Simulation summary

| Formula | Space group | Functional | Result |
|---|---|---|---|
| Y2ScAlN4 | Pmmm | MACE-MPA-0+D3(BJ) (machine-learned potential) | unit cell volume 99.33 Å³; number of atoms in the cell 8 |
| BaPbTa$_2$O$_6$ | No. 123 | DFT (PBEsol) | unit cell volume 133.6 Å³; number of formula units Z 1; volume per atom 13.36 Å³ |
| K$_4$Y$_3$PuSe$_8$ | No. 166 | r2SCAN+rVV10 | unit cell volume (hexagonal axes) 1388 Å³; number of atoms in the cell 48; volume per atom 28.92 Å³ |
| Pt$_2$Ge | No. 194 | DFT (PBE) | unit cell volume (6 atoms) 96.15 Å³ |
| silver gallium selenide | No. 115 | r2SCAN+rVV10 | unit cell volume 97.72 Å³; number of atoms in the cell 4; volume per atom 24.43 Å³ |
| MgNb$_2$Ir$_3$ | No. 123 | PET-OMAD-S (machine-learned potential) | unit cell volume 92.25 Å³; number of formula units Z 1 |
| CaAuAs | No. 187 | hybrid DFT (HSE06) | unit cell volume 68.77 Å³; number of formula units Z 1; volume per atom 22.92 Å³ |
| Ag$_2$Te$_2$S | No. 12 | DFT (PBEsol) | unit cell volume (20 atoms) 521.4 Å³ |
| cadmium metagermanate | No. 15 | DFT (r2SCAN) | unit cell volume (Z = 8) 520.8 Å³ |
| Mg$_2$CdZn$_2$Se$_5$ | No. 44 | DFT (PBEsol) | unit cell volume 499.2 Å³; number of formula units Z 2; volume per atom 24.96 Å³ |
| Ir2RhAl4 | R-3m | N12 | unit cell volume (hexagonal axes, 21 atoms) 305.5 Å³; volume per atom 14.55 Å³ |
| orthorhombic tridymite (silica) | No. 20 | BKS (force field) | unit cell volume (Z = 8) 355.5 Å³ |
| Ge$_7$C | No. 8 | GFN1-xTB (tight binding) | unit cell volume (16 atoms) 339.7 Å³; volume per atom 21.23 Å³ |
| ZrTaPtZn | No. 99 | MACE-MPA-0 (machine-learned potential) | unit cell volume (Z = 1) 69.95 Å³; volume per atom 17.49 Å³ |
| ZrSi$_2$O$_6$ | No. 15 | DFT (r2SCAN) | unit cell volume (Z = 4) 462.2 Å³ |
| Ba$_2$ZrPbO$_6$ | No. 123 | SCAN | unit cell volume 152.4 Å³; number of atoms in the cell 10 |
| protactinium diantimonide | No. 129 | DFT (r2SCAN) | unit cell volume 165.7 Å³; number of formula units Z 2 |
| CoPd$_2$Pt$_2$Ni$_4$ | No. 44 | DFT (PBEsol) | unit cell volume (18 atoms) 226.4 Å³ |
| hafnium silicate | No. 4 | DFT (PBEsol) | unit cell volume (24 atoms) 498.6 Å³ |
| YBiCoS$_5$ | No. 1 | r2SCAN+rVV10 | unit cell volume (8 atoms) 175.2 Å³; volume per atom 21.90 Å³ |
| InGaAs$_2$O$_8$ | No. 2 | SG4 | unit cell volume 123.3 Å³; number of formula units Z 1; volume per atom 10.27 Å³ |
| Cr$_3$Co$_7$ | No. 12 | MACE-MPA-0 (machine-learned potential) | unit cell volume 217.0 Å³; number of formula units Z 2 |
| C$_{17}$H$_{18}$Br$_2$N$_2$O | No. 15 | r2SCAN+rVV10 | unit cell volume 1570 Å³; number of formula units Z 4 |
| Co$_2$AlGe$_2$ | No. 164 | DFT (r2SCAN) | unit cell volume 66.15 Å³; number of formula units Z 1 |